DFT results

AgInTe2 in P3m1 / MACE-MPA-0 (machine-learned potential) / unit cell volume: 140.8 Å³ / number of atoms in the cell: 4
Ga5B2P4Sb3 in R3m / GGA-PBEsol / unit cell volume (hexagonal axes, 42 atoms): 864.1 Å³
GaCoFeTi in F-43m / GGA-PBEsol / unit cell volume: 188.5 Å³ / number of atoms in the cell: 16
Pt3NiGe4Te4 in R3 / r²SCAN+rVV10 / unit cell volume (hexagonal axes): 721.1 Å³ / number of atoms in the cell: 36
indium monosulfide in Pnnm / r²SCAN / unit cell volume: 198.8 Å³ / number of atoms in the cell: 8
HgY3Te2 in Immm / r²SCAN+rVV10 / unit cell volume (12 atoms): 344.8 Å³ / volume per atom: 28.73 Å³
Ga12Zn2Ag5 in C2/m / r²SCAN / unit cell volume (Z = 2): 705.3 Å³
SnBa4Br10 in I4/m / r²SCAN / unit cell volume: 1111 Å³ / number of atoms in the cell: 30
HfBaAs2 in P6_3/mmc / HSE / unit cell volume: 210.6 Å³ / number of formula units Z: 2
ZnMg3Ca in P2_1/m / MACE-MPA-0 (machine-learned potential) / unit cell volume: 246.3 Å³ / number of formula units Z: 2
Ra3SeF4 in R-3m / r²SCANh / unit cell volume (hexagonal axes): 625.0 Å³ / number of formula units Z: 3
Zn4S2SeTe in P3m1 / GGA-PBEsol / unit cell volume: 352.2 Å³ / number of formula units Z: 2 / volume per atom: 22.01 Å³
Fe2Ir5Si in Pbam / r²SCAN (remark: not the ground state) / unit cell volume: 217.2 Å³ / number of atoms in the cell: 16 / volume per atom: 13.58 Å³
Ni2GdGe2 in I4/mmm / GGA-PBEsol / unit cell volume: 158.0 Å³ / number of atoms in the cell: 10
Rb2Bi4Se7 in P21/m / r²SCAN+rVV10 / unit cell volume (Z = 2): 827.1 Å³
SnCu2Zr in P6_3/mmc / r²SCAN / unit cell volume: 134.7 Å³ / number of formula units Z: 2